| formula | space group | system | method | result |
|---|---|---|---|---|
| NaPdTiCl₇ | P1̄ | no spin | r2SCAN+U | mass per unit volume 2.35 g/cm3 |
| Rb2PdF6 | P63mc | - | DFT-r2SCAN | mass per unit volume 4.34 g/cm3; E_compound − E_competing phases -68 meV/atom; cohesive energy 3.55 eV per atom |
| sodium hexachloroplumbate(IV) | P2₁/c | - | r2SCAN+rVV10 | mass per unit volume 3.46 g/cm3; E_compound − E_competing phases 19 meV/atom; cohesive energy 2.94 eV per atom |
| GaSi3P | Cc | - | DFT-r2SCAN | mass per unit volume 3.06 g/cm3; E_compound − E_competing phases 102 meV/atom; cohesive energy 4.15 eV per atom |
| copper antimony diselenide | P3̄m1 | - | r2SCAN+rVV10 | mass per unit volume 6.65 g/cm3; E_compound − E_competing phases 127 meV/atom; cohesive energy 3.20 eV per atom |
| Rh₃Zn₂Al₂ | I4/mmm | - | DFT-r2SCAN | mass per unit volume 8.82 g/cm3; E_compound − E_competing phases 22 meV/atom; cohesive energy 4.63 eV per atom; electronic DOS g(EF) 0.14 per eV per atom |
| UNi₃B₂ | P6/mmm | - | DFT-r2SCAN | mass per unit volume 10.88 g/cm3; cohesive energy 5.60 eV per atom; electronic DOS g(EF) 0.98 per eV per atom |
| RbIr₂P₂ | I4/mmm | - | r2SCAN+rVV10 | mass per unit volume 8.49 g/cm3; E_compound − E_competing phases -101 meV/atom; cohesive energy 5.34 eV per atom; electronic DOS g(EF) 0.22 per eV per atom |
| magnesium metaborate | C222₁ | - | DFT-r2SCAN | mass per unit volume 3.14 g/cm3; cohesive energy 6.32 eV per atom |
| Ca₂FeSbO₆ | R3 | - | r2SCAN+U | mass per unit volume 4.98 g/cm3 |
| Mo6OsAs | Pm-3 | - | DFT-PBE | mass per unit volume 11.32 g/cm3; E_compound − E_competing phases 70 meV/atom; cohesive energy 6.17 eV per atom; electronic DOS g(EF) 0.72 per eV per atom |
| Ta3RuC3 | P4/mmm | - | DFT-r2SCAN | mass per unit volume 13.84 g/cm3; E_compound − E_competing phases -27 meV/atom; cohesive energy 8.19 eV per atom; electronic DOS g(EF) 0.22 per eV per atom |
| KAuPo | P6₃/mmc | - | DFT-r2SCAN | mass per unit volume 7.30 g/cm3; E_compound − E_competing phases -26 meV/atom; cohesive energy 2.79 eV per atom; electronic DOS g(EF) 0.05 per eV per atom |
| magnesium carbodiimide | R3̄m | - | r2SCAN+rVV10 | mass per unit volume 2.48 g/cm3; E_compound − E_competing phases -324 meV/atom; cohesive energy 5.57 eV per atom |
| Li₆BeSiH₄ | I4/mmm | - | DFT-r2SCAN | mass per unit volume 1.17 g/cm3; E_compound − E_competing phases 123 meV/atom; cohesive energy 2.54 eV per atom; electronic DOS g(EF) 0.02 per eV per atom |
| KCu₂Mo₂Cl₉ | P6̄ | - | DFT-r2SCAN | mass per unit volume 3.10 g/cm3; E_compound − E_competing phases 23 meV/atom; cohesive energy 3.43 eV per atom |